First-principles data

U3O8 (space group Ama2, no. 40) by r2SCAN+U => modulus of rigidity 52 GPa, Young's modulus E 140 GPa; vs lab value: U3O8 (Amm2): Young's modulus 172.2 GPa (293 K)
HoAgSiO4 (space group Pnma, no. 62) by r2SCAN => modulus of rigidity 40.8 GPa, Young's modulus E 111 GPa
NaBH4 (space group R-3m, no. 166) by PBE => modulus of rigidity 10 GPa, Young's modulus E 24 GPa
Hf2ZrBeN (space group Cmcm, no. 63) by r2SCAN => modulus of rigidity 101 GPa, Young's modulus E 247 GPa
Li3Ag9Au4Te8 (space group R3) by r2SCAN+rVV10 => modulus of rigidity 14 GPa, Young's modulus E 38 GPa
GdPd2In (space group Fm-3m, no. 225) by PBE => modulus of rigidity 24.5 GPa, Young's modulus E 68 GPa
CeRh2P2 (space group P4/nmm, no. 129) by r2SCAN => modulus of rigidity 72 GPa, Young's modulus E 187 GPa
VMnFeAl (space group F-43m, no. 216) by r2SCAN => modulus of rigidity 55 GPa, Young's modulus E 141 GPa